Simulation summary

Calculations on LaAu4In5 (C2/m) with r2SCAN meta-GGA yield an unscreened Drude plasma energy of 4.73 eV, a lowest bare plasma energy over all polarisations of 3.64 eV, a lowest plasmon energy of 10.42 eV, a plasmonic quality factor −ε1/ε2 at 633 nm of 0.52, a solar absorptance at zero transmittance of 31 % and a T_lum (film thickness 10 nm) of 24 %.
With HSE06 hybrid DFT, we obtain for the tetragonal Ti₃Cu₂(110) surface (I4/mmm) (6.5-Å-thick slab) an electron work function of 4.40 eV.
Calculations on the complex formed by a N substitutional on O and a Zn substitutional on Ga in β-Ga₂O₃ (C2/m) with HSE06 hybrid DFT yield an E_bind (positive = bound) for N_O⁴⁺ + Zn_Ga⁻ -> (N_O-Zn_Ga)³⁺ of 1.81 eV, an E_bind (positive = bound) for N_O²⁺ + Zn_Ga⁰ -> (N_O-Zn_Ga)²⁺ of 1.49 eV, an E_bind (positive = bound) for N_O⁺ + Zn_Ga⁻ -> (N_O-Zn_Ga)⁰ of 0.51 eV, an E_bind (positive = bound) for N_O⁰ + Zn_Ga⁻ -> (N_O-Zn_Ga)⁻ of -0.07 eV and an E_bind (positive = bound) for N_O⁻ + Zn_Ga⁻ -> (N_O-Zn_Ga)²⁻ of -0.73 eV.
With optB88-vdW, we obtain for cubic AuCuSb (F4̄3m) a lowest zone-centre optic mode frequency (negative when imaginary) of 92.63 cm⁻¹.